r2SCAN+rVV10 gives Bi2CsEu2K (space group No. 99) a mean Bader charge (Cs) of 0.66 e, a mean Bader charge (K) of 0.77 e, a mean Bader charge (Eu) of 1.18 e and a mean Bader charge (Bi) of -1.89 e. DFT (r2SCAN) gives MoSi2Ta2 (space group No. 127) a mean Bader charge (Ta) of 1.02 e, a mean Bader charge (Mo) of 0.04 e and a mean Bader charge (Si) of -1.04 e. DFT (r2SCAN) predicts that AsMg3N (space group No. 167) has a mean Bader charge (Mg) of 1.67 e, a mean Bader charge (As) of -2.46 e and a mean Bader charge (N) of -2.54 e. DFT (r2SCAN) predicts that Cu6Ga5Hf3 (space group No. 71) has a mean Bader charge (Hf) of 1.60 e, a mean Bader charge (Cu) of -0.49 e and a mean Bader charge (Ga) of -0.38 e. r2SCAN+U predicts that KCo(HCO2)3 (space group P6322) has a mean Bader charge (K) of 0.90 e, a mean Bader charge (Co) of 1.47 e, a mean Bader charge (H) of 0.09 e, a mean Bader charge (C) of 1.69 e and a mean Bader charge (O) of -1.29 e. DFT (r2SCAN) predicts that Mn2Na2Se6Ta (space group No. 12) has a mean Bader charge (Na) of 0.86 e, a mean Bader charge (Mn) of 1.20 e, a mean Bader charge (Ta) of 2.03 e and a mean Bader charge (Se) of -1.03 e. DFT (r2SCAN) gives O7Rb2Ti3 (space group No. 11) a mean Bader charge (Rb) of 0.85 e, a mean Bader charge (Ti) of 2.30 e and a mean Bader charge (O) of -1.23 e. DFT (r2SCAN) gives LaYAu4 (space group P4/mmm) a mean Bader charge (La) of 1.61 e, a mean Bader charge (Y) of 1.83 e and a mean Bader charge (Au) of -0.86 e. DFT (r2SCAN) predicts that AlAuPdTi (space group No. 216) has a mean Bader charge (Ti) of 1.53 e, a mean Bader charge (Pd) of -1.30 e, a mean Bader charge (Au) of -1.80 e and a mean Bader charge (Al) of 1.57 e. DFT (r2SCAN) gives Ag3AsO4 (space group No. 15) a mean Bader charge (Ag) of 0.64 e, a mean Bader charge (As) of 2.76 e and a mean Bader charge (O) of -1.17 e. DFT (r2SCAN) predicts that AgYZn (space group No. 12) has a mean Bader charge (Y) of 1.66 e, a mean Bader charge (Ag) of -1.07 e and a mean Bader charge (Zn) of -0.60 e. r2SCAN+rVV10 gives Bi2InZr (space group No. 123) a mean Bader charge (Zr) of 1.27 e, a mean Bader charge (In) of 0.10 e and a mean Bader charge (Bi) of -0.68 e. DFT (r2SCAN) predicts that Ru2Tm5 (space group No. 15) has a mean Bader charge (Tm) of 1.09 e and a mean Bader charge (Ru) of -2.71 e. DFT (r2SCAN) predicts that LiO4Re (space group No. 2) has a mean Bader charge (Li) of 0.92 e, a mean Bader charge (Re) of 2.96 e and a mean Bader charge (O) of -0.97 e. DFT (r2SCAN) predicts that La2S6ScV (space group No. 14) has a mean Bader charge (La) of 1.96 e, a mean Bader charge (Sc) of 1.86 e, a mean Bader charge (V) of 1.57 e and a mean Bader charge (S) of -1.22 e. DFT (r2SCAN) predicts that Al2Co2FeIr2Ti (space group No. 115) has a mean Bader charge (Ti) of 1.52 e, a mean Bader charge (Fe) of 0.61 e, a mean Bader charge (Co) of -0.46 e, a mean Bader charge (Ir) of -2.65 e and a mean Bader charge (Al) of 2.04 e. DFT (r2SCAN) gives YSc4Cu5 (space group P4/mmm) a mean Bader charge (Y) of 1.47 e, a mean Bader charge (Sc) of 1.49 e and a mean Bader charge (Cu) of -1.49 e. r2SCAN+U gives quadruple perovskite Cu3Mn4O12Yb a mean Bader charge (Yb) of 2.10 e, a mean Bader charge (Cu) of 1.23 e, a mean Bader charge (Mn) of 1.99 e and a mean Bader charge (O) of -1.14 e. r2SCAN+rVV10 predicts that AuK2Rb3Sb2 (space group No. 166) has a mean Bader charge (Rb) of 0.72 e, a mean Bader charge (K) of 0.72 e, a mean Bader charge (Au) of -0.86 e and a mean Bader charge (Sb) of -1.37 e. DFT (r2SCAN) predicts that Fe4MgMo (space group No. 216) has a mean Bader charge (Mg) of 1.58 e, a mean Bader charge (Mo) of 0.03 e and a mean Bader charge (Fe) of -0.40 e. DFT (r2SCAN) gives BaCaGe2Mg2 (space group No. 164) a mean Bader charge (Ba) of 1.24 e, a mean Bader charge (Ca) of 1.28 e, a mean Bader charge (Mg) of 1.42 e and a mean Bader charge (Ge) of -2.67 e. DFT (r2SCAN) predicts that Fe8Hf3Zn (space group No. 160) has a mean Bader charge (Hf) of 1.38 e, a mean Bader charge (Fe) of -0.51 e and a mean Bader charge (Zn) of -0.08 e. DFT (r2SCAN) predicts that Al3CaPd (space group No. 62) has a mean Bader charge (Ca) of 1.32 e, a mean Bader charge (Pd) of -3.57 e and a mean Bader charge (Al) of 0.75 e. r2SCAN+rVV10 predicts that O5SeU (space group No. 11) has a mean Bader charge (U) of 3.09 e, a mean Bader charge (Se) of 2.16 e and a mean Bader charge (O) of -1.05 e. DFT (r2SCAN) gives hilgardite-type B5ClO9Sr2 a mean Bader charge (Sr) of 1.68 e, a mean Bader charge (B) of 2.43 e, a mean Bader charge (O) of -1.64 e and a mean Bader charge (Cl) of -0.82 e. DFT (r2SCAN) predicts that H6IrNaSr (space group No. 216) has a mean Bader charge (Na) of 0.86 e, a mean Bader charge (Sr) of 1.54 e, a mean Bader charge (Ir) of -0.03 e and a mean Bader charge (H) of -0.40 e. DFT (r2SCAN) predicts that PdScSn (space group No. 189) has a mean Bader charge (Sc) of 1.59 e, a mean Bader charge (Pd) of -1.34 e and a mean Bader charge (Sn) of -0.24 e. DFT (r2SCAN) predicts that CoFNa2Te2 (space group No. 164) has a mean Bader charge (Na) of 0.86 e, a mean Bader charge (Co) of 0.27 e, a mean Bader charge (Te) of -0.54 e and a mean Bader charge (F) of -0.92 e. DFT (r2SCAN) predicts that Ta2NbMoB4 (space group Amm2) has a mean Bader charge (Ta) of 1.25 e, a mean Bader charge (Nb) of 1.09 e, a mean Bader charge (Mo) of 0.53 e and a mean Bader charge (B) of -1.03 e. r2SCAN+rVV10 predicts that Cl6Te4U (space group No. 12) has a mean Bader charge (U) of 2.42 e, a mean Bader charge (Te) of 0.35 e and a mean Bader charge (Cl) of -0.64 e. DFT (r2SCAN) gives Pt2Ti2Zn (space group No. 127) a mean Bader charge (Ti) of 1.56 e, a mean Bader charge (Pt) of -1.59 e and a mean Bader charge (Zn) of 0.07 e. DFT (r2SCAN) predicts that ordered In0.875Ga0.125 (space group No. 225) has a mean Bader charge (In) of 0.02 e and a mean Bader charge (Ga) of -0.13 e.